* tetragonal BiPbS2F (space group P4/nmm): r2SCAN+rVV10 volume of the conventional unit cell (Z = 2) 224.7 Å³
* tetragonal Li3PS4 (space group I-42m): DFT-r2SCAN volume of the conventional unit cell (16 atoms) 312.6 Å³
* rhombohedral ZnGaInO4 (space group R3m): DFT-PBEsol volume of the conventional unit cell (hexagonal axes) 245.0 Å³, number of atoms in the cell 21
* monoclinic Cd3S2O (space group Cc): MACE-MPA-0 (machine-learned potential) volume of the conventional unit cell 542.0 Å³, number of formula units Z 4
* triclinic In2BeSi5S12 (space group P1): DFT-r2SCAN volume of the conventional unit cell 442.2 Å³, number of formula units Z 1
* orthorhombic Cu2GeTeSe2 (space group Imm2): DFT-r2SCAN volume of the conventional unit cell (Z = 2) 279.6 Å³
* tetragonal AlPS4 (space group I-4): optB86b-vdW volume of the conventional unit cell (Z = 2) 264.6 Å³
* Mn8FeGe (space group P21): DFT-r2SCAN volume of the conventional unit cell 278.6 Å³, number of formula units Z 2
* HfTa3Si2 (space group Fmm2): DFT-HSE06 volume of the conventional unit cell (24 atoms) 397.0 Å³, volume per atom 16.54 Å³
* Cs2MgCdBr6 (space group P-3m1): PET-OMat-S (machine-learned potential) volume of the conventional unit cell 363.8 Å³, number of formula units Z 1
* NaIF6 (space group R-3m): DFT-r2SCAN volume of the conventional unit cell (hexagonal axes, 24 atoms) 404.3 Å³
* orthorhombic NpBa2RbS5 (space group Immm): r2SCAN+rVV10 volume of the conventional unit cell 569.7 Å³, number of formula units Z 2, volume per atom 31.65 Å³
* rhombohedral Ga3Co4Zr (space group R-3m): DFT-r2SCAN volume of the conventional unit cell (hexagonal axes, Z = 3) 308.2 Å³
* HfNAt (space group Pmmn): HSE06+D3(BJ) volume of the conventional unit cell (6 atoms) 142.6 Å³
* tetragonal BiBa4TeSBr (space group I-4m2): DFT-HSE06 volume of the conventional unit cell (16 atoms) 651.2 Å³
* alpha-cristobalite SiO2 (space group P41212): rigid-ion Morse (force field) volume of the conventional unit cell 159.4 Å³, number of formula units Z 4
* orthorhombic ZrSrO3 (space group Imma): DFT-r2SCAN volume of the conventional unit cell 278.4 Å³, number of formula units Z 4
* chalcopyrite GaCuSe2 (space group I-42d): PET-OMat-S (machine-learned potential) volume of the conventional unit cell (Z = 4) 361.9 Å³
* ScAgHfTe4 (space group Imma): PET-MAD-S 1.6 (machine-learned potential) volume of the conventional unit cell (28 atoms) 867.8 Å³
* InAlAsP (space group Pmm2): SevenNet-0 (machine-learned potential) volume of the conventional unit cell (4 atoms) 99.09 Å³
* hexagonal Al2GaN3 (space group P63mc): DFT-PBE volume of the conventional unit cell (Z = 2) 132.5 Å³
* HfWC (space group P3m1): PET-MAD-S 1.6 (machine-learned potential) volume of the conventional unit cell (Z = 1) 41.54 Å³
* Ga6SbAs5 (space group P31m): PET-MAD-S 1.6 (machine-learned potential) volume of the conventional unit cell (Z = 1) 285.2 Å³
* tetragonal Ir5HfY4 (space group P4/mmm): DFT-r2SCAN volume of the conventional unit cell 194.3 Å³, number of formula units Z 1, volume per atom 19.43 Å³
* YMgGe (space group Cmcm): DFT-PBE volume of the conventional unit cell (Z = 4) 271.0 Å³
* rhombohedral NiGaO3 (space group R-3): PET-OMat-S (machine-learned potential) (remark: not the ground state) volume of the conventional unit cell (hexagonal axes, Z = 6) 297.5 Å³
* rhombohedral BiPbSbB2O7 (space group R3): DFT-HSE06 volume of the conventional unit cell (hexagonal axes) 489.1 Å³, number of atoms in the cell 36
* tetragonal Lu2Sr2BaO6 (space group I4/mmm): DFT-r2SCAN volume of the conventional unit cell (Z = 2) 376.5 Å³, volume per atom 17.12 Å³
* hexagonal Fe3Ge2As (space group P6/mmm): DFT-r2SCAN volume of the conventional unit cell (Z = 2) 176.9 Å³, volume per atom 14.74 Å³
* LiY3S3TeSe (space group P-6): DFT (LDA) volume of the conventional unit cell 310.3 Å³, number of atoms in the cell 9
* rhombohedral Hg7Se3Te4 (space group R3m): DFT-PBEsol volume of the conventional unit cell (hexagonal axes, 42 atoms) 1345 Å³
* orthorhombic SnMnCu2S4 (space group Fmm2): PET-OMat-S (machine-learned potential) volume of the conventional unit cell 658.5 Å³, number of formula units Z 4